Computed values

| crystal | space group | case | functional | remark | result |
|---|---|---|---|---|---|
| LaPtAlGe | Cmcm | uniaxial strain ε = +1% along [010] | AM05 | - | calculated band gap 0.00 eV |
| Ti4Pd2Zn5 | P2/m | - | r2SCAN meta-GGA | - | magnetic moment 0.02 μB/atom |
| La3Ga11 | Immm | - | r2SCAN meta-GGA | - | calculated band gap 0.00 eV |
| LiGd(CN2)2 | P21/m | - | r2SCAN meta-GGA | - | energy above hull 11 meV/atom; cohesive energy 5.84 eV/atom; density 4.35 g/cm³ |
| BiSbTe3 | P2/m | Te-on-Bi antisite, growth conditions most conducive to defect formation | r2SCAN+rVV10 with HSE06 band edges | further charges may be stable | formation energy with Fermi level at valence band top (charge +1) 0.32 eV; formation energy with Fermi level at valence band top (charge 0) 0.77 eV; formation energy with Fermi level at valence band top (charge -1) 1.05 eV |
| Ti4MoWAl6 | C2/m | - | r2SCAN meta-GGA | - | lowest optical phonon at the zone centre (negative if imaginary) 123.0 cm⁻¹ |
| CsK2P | Fm-3m | - | GGA-PBEsol | - | electron effective mass 0.17 m_e |
| Al4V2O9 | P-3c1 | - | r2SCAN+U | without LO-TO splitting | highest zone-center phonon 813 cm-1 |
| β-AlIn0.25Ga0.75O3/β-Al0.25Ga1.75O3 on β-Ga2O3(001) | - | - | a dielectric-dependent hybrid+SOC | this method failed a lab check: barrier for holes | hole barrier from the first layer into the second -0.113 eV |
| CaScZn2 | P4/mmm | - | r2SCAN meta-GGA | - | elastic constant (C11) 82.7 GPa; elastic constant (C12) 46.1 GPa; elastic constant (C13) 33.7 GPa; elastic constant (C33) 104 GPa; elastic constant (C44) 43.4 GPa; elastic constant (C66) 59.6 GPa |
| CdZnSeTe | I212121 | - | HSE06 hybrid DFT | - | calculated smallest direct gap 1.591 eV |
| CoNb4S8 | P63/mmc | - | r2SCAN meta-GGA | - | shear modulus 58 GPa; Young's modulus 139 GPa |
| Y2Pt6CuB | R-3m | - | r2SCAN meta-GGA | - | unscreened plasma energy of free electrons 3.67 eV; least unscreened plasma energy over polarisations 3.23 eV; sunlight absorbed by an opaque piece 43 %; daylight through a 10 nm film 20 %; width of hyperbolic range 0.00 eV; mean interband ε2 from 800 to 2500 nm 33 |
| PdPt2Zn3 | P4/mmm | - | r2SCAN meta-GGA | - | states at the Fermi level 0.20 per eV per atom |
| Mg4Ag3Bi | R-3m | - | r2SCAN meta-GGA | - | states at the Fermi level per eV per atom of its element (Ag 4d) 0.025; states at the Fermi level per eV per atom of its element (Bi 6s) 0.021; states at the Fermi level per eV per atom of its element (Bi 6p) 0.26 |
| V5Mo4Al | P4/mmm | - | r2SCAN meta-GGA | - | reflectance (450 nm) 55 %; reflectance (550 nm) 59 %; reflectance (633 nm) 59 %; reflectance (650 nm) 60 % |
| RbPb2PuBr8 | P2/m | - | r2SCAN+rVV10 | - | distance to the next valence band of its spin 0.17 eV; distance to the valence top of the other spin 1.19 eV |
| TlNpNbO6 | P-31c | - | r2SCAN meta-GGA | - | electron mass (in the ab plane) 5.5 m_e |
| ZrGaSi2 | I4/mmm | - | r2SCAN meta-GGA | - | volume 16.1 Å³/atom |
| MgHfPt6 | P4/mmm | - | r2SCAN meta-GGA | - | states at Fermi level with spin-orbit coupling 0.69 per eV per atom; cohesive energy with spin-orbit coupling 5.72 eV/atom |
| La2(C3H2O6)3·6H2O | R32 | - | r2SCAN+rVV10 | without LO-TO splitting | highest zone-center phonon 3577 cm-1 |
| Ra2SrBr6 | P-62m | - | PET-MAD-S 1.6 (machine-learned potential) | - | bulk modulus 31 GPa |
| BeZnSn2As4 | I-42m | holes in the valence band | HSE06+SOC | - | highest power factor over relaxation time (with a coefficient of at least 100 microvolt per K, 300 K) 4.5 ×10¹⁰ W/(m K² s); highest power factor over relaxation time (with a coefficient of at least 100 microvolt per K, 600 K) 25 ×10¹⁰ W/(m K² s) |
| orthorhombic Ti3Sn | - | - | r2SCAN meta-GGA | - | nearest neighbours (Ti–Ti) 2.71 Å; nearest neighbours (Ti–Sn) 2.86 Å |
| Y3Au3Bi4 | I-43d | vacant Au site | r2SCAN+rVV10 with HSE06 band edges | - | transition level above valence band (0/-1) 0.01 eV; transition level below conduction band (0/-1) 0.74 eV |
| germanium(IV) oxide | P42/mnm | interstitial Ca diffusion, rutile, 2+ charge state | HSE06 hybrid DFT | - | migration barrier (along [0 0 1]) 0.35 eV |
| CaYAuSe3 | Pnma | - | r2SCAN meta-GGA | - | mean Bader charge (Ca) 1.53 e; mean Bader charge (Y) 1.95 e; mean Bader charge (Au) -0.21 e; mean Bader charge (Se) -1.09 e |
| NiPS4 | P-1 | - | r2SCAN+rVV10 | - | energy above hull 115 meV/atom; cohesive energy 3.70 eV/atom; density 2.50 g/cm³ |
| Ni3CuAl6 | P3m1 | - | SevenNet-0 (machine-learned potential) | without LO-TO splitting | highest zone-center phonon 326 cm-1 |
| Y3Ni3Cu | Cmcm | - | r2SCAN meta-GGA | - | permittivity at 633 nm (ε1) -1.4; permittivity at 633 nm (ε2) 20 |
| C14H13NO | Pc | - | r2SCAN+rVV10 shifted to the HSE06 gap | - | calculated onset above band gap 0.04 eV; onset of direct absorption at 10 per μm 3.23 eV; direct absorption at 589 nm 0.00 per μm |
| CsMgBr3 | P63/mmc | - | r2SCAN+rVV10 | - | energy above hull 0.0 meV/atom; cohesive energy 3.32 eV/atom; density 4.14 g/cm³ |